Computed values

## Hg2ZnTe3 in P3m1
r²SCAN results
calculated energy gap between occupied and unoccupied states: 0.021 eV

## La3Zn2Ge in P-3m1
r²SCAN results
density of electronic states at εF: 0.96 per eV per atom

## KPrGeS4 in P21
HSE06 results
remark: 4f levels left out
calculated band gap: 3.30 eV

## ZrMnPt2 in Pmmm, +1% (001) biaxial strain, out-of-plane dimension fixed
r²SCAN results
remark: not the ground state
calculated band gap: 0.00 eV

## ordered Hg0.25Cd0.75S in Pmn21
r2SCAN+rVV10 shifted to the HSE06 gap results
calculated energy difference ΔE (absorption onset minus band gap): 0.03 eV
direct absorption edge (α = 10 μm⁻¹): 3.07 eV
direct optical absorption coefficient α at λ = 589 nm: 4.9 per μm
ideal solar cell efficiency for a 0.5 μm thick absorber with direct absorption only: 26.6 %

## Pd3InSb8 in R-3
r2SCAN+rVV10 results
density of electronic states at εF: 0.47 per eV per atom

## K2CaCl4 in Pbam
r2SCAN+rVV10 results
average Bader volume per K atom: 20.6 Å3
average Bader volume per Ca atom: 13.3 Å3
average Bader volume per Cl atom: 34.9 Å3

## Rb4Ag3NpBr12 in Im-3m, Mössbauer hyperfine parameters of 237Np
r²SCAN results
Np IS vs. NpAl2: 0.00 mm/s

## Sr2SnS4 in Pnma
r2SCAN+rVV10 results
G: 13.5 GPa
tensile modulus: 36.3 GPa
Poisson's ratio (μ): 0.34
ρ: 3.33 g/cc
bulk modulus B: 36.9 GPa
universal anisotropy: 0.56
experimental value: Sr2SnS4 (orthorhombic): density 3.66 g/cm³ (calculated from larger X-ray cell)

## NaTl3Cu4Te2O12 in C2/m, for T = 300 K
r²SCAN results
median velocity of phonons carrying heat along the best-conducting direction: 1.2 km s⁻¹
κ-weighted median phonon lifetime for transport along the most conductive direction: 0.99 ps

## Zr2SnSb3 in P-4m2
r²SCAN results
unscreened intraband plasma energy: 3.43 eV
smallest principal Drude plasma energy ħω_p: 1.89 eV
lowest plasmon energy: 16.27 eV
percentage of solar radiation absorbed by an opaque slab: 48 %
visible light transmittance of a 10 nm film: 17 %
width of the hyperbolic frequency range: 0.00 eV

## ordered Sn0.5Ge0.5S0.5Te0.5 in Pm, +3% uniaxial deformation along [010]
PBEsol results
calculated Eg (direct): 0.581 eV

## ReZn5Al(101) in Immm
r²SCAN results
surface energy: 1.45 J m-2

## Sr3CaCu2O6 in Cm, at 600 K
r²SCAN results
median heat-carrier MFP: 12 nm
κ-weighted median phonon speed: 3.3 km s⁻¹
κ-weighted median phonon relaxation time: 3.5 ps

## CoPt3 in Pm-3m, +1.5% (001) biaxial strain
HSE06 results
lowest optical phonon frequency at Γ (imaginary shown as negative): 106.7 cm⁻¹

## BaPdGeSi2 in I4mm
r²SCAN results
remark: without LO-TO splitting
highest optical phonon frequency at Γ: 304 cm⁻¹

## HfMnAu6 in C2/m
r2SCAN+rVV10 results
remark: doubtful: it includes the strain energy of another functional's geometry
ΔHf: -0.35 eV per atom

## amorphous Hf17.6Ti7.2Ta4.2Zr3.6O67.4
r2SCAN+rVV10 results
remark: a learned potential made the glass
site-averaged Hf Born charge: 5.17 e
site-averaged O Born charge: -2.51 e
site-averaged Ta Born charge: 5.95 e
site-averaged Ti Born charge: 4.87 e
site-averaged Zr Born charge: 5.29 e

## Rb2AgSc3F12 in R-3m
r2SCAN shifted to the HSE06 gap results
n(0): 1.46
electronic part of the relative permittivity (εel): 2.14
optical constant n at 589 nm: 1.47
Δn (long-wavelength limit): 0.048
birefringence Δn at 589 nm: 0.051
Abbe's number: 72

## Y2Ru3Ir in P63/mmc
r²SCAN results
G: 58.0 GPa
tensile modulus: 158 GPa
Poisson's ratio (μ): 0.36
ρ: 10.6 g/cc
bulk modulus B: 188 GPa
universal anisotropy: 0.21

## ordered GaP0.25Sb0.75 in P3m1, lattice parameters set to In4PSb3 values
PBEsol results
lowest optical phonon frequency at Γ (imaginary shown as negative): 38.59 cm⁻¹

## YFe2Ni in R-3m
r²SCAN results
PDOS(EF) of yttrium 4d orbitals per eV per atom of Y: 0.43
PDOS(EF) of iron 3d orbitals per eV per atom of Fe: 0.74
PDOS(EF) of nickel 3d orbitals per eV per atom of Ni: 0.47

## Cu2MgSiSeS3 in Pmn21, random alloy
r²SCAN results
avg. NN spacing (Cu–Se): 2.43 Å
avg. NN spacing (Cu–S): 2.30 Å
avg. NN spacing (Mg–Se): 2.57 Å
avg. NN spacing (Mg–S): 2.47 Å
avg. NN spacing (Si–Se): 2.28 Å
avg. NN spacing (Si–S): 2.15 Å

## Au2CuGa4 in C2/m, at 1 GPa
mBEEF results
average DOS within approximately ±0.2 eV of the Fermi level: 0.309 states/eV per atom

## orthorhombic LiVO(PO4)
r2SCAN+U and HSE06 results
electronic part of the relative permittivity (εel): 3.39
ionic permittivity: 6.12
n: 1.84
optical anisotropy Δn: 0.160
sub-gap reflectivity R: 0.088
electronic contribution to the polarizability: 8.87 Å³ per formula unit

## PdAg2Au in P4/mmm
r²SCAN results
density of electronic states at εF: 0.28 per eV per atom

## LiSrMoF6 in P312
r2SCAN+U results
Pugh's ductility index (B/G): 2.69
longitudinal wave speed cL: 4.71 km s⁻¹
vt: 2.35 km s⁻¹
average acoustic velocity: 2.63 km s⁻¹
ΘD: 322 K
minimal lattice thermal conductivity (k_min): 0.88 W/(m K)

## Pd4Hg4CdTe in P-4m2
r2SCAN+rVV10 results
ρ: 12.16 g/cc
formation energy with respect to competing phases: 79 meV atom⁻¹
cohesive energy per atom: 2.69 eV per atom
electronic DOS g(EF): 0.35 per eV per atom

## Pb2Zn3S2Se3 in R3m
PBEsol results
reciprocal of the direction-averaged inverse hole effective mass: 0.533 m₀

## AgCr4SnSe8 in F-43m
r²SCAN results
silver site moment: -0.04 μ_B
chromium site moment: 2.97 μ_B

## Dy3Ni6Al2 in Im-3m
r²SCAN results
L* (CIELAB colour): 85
colour parameter a*: -1
b*: 12
C*ab: 12

## V7Ir in Im-3m
PBEsol results
ΔHf: -0.27 eV per atom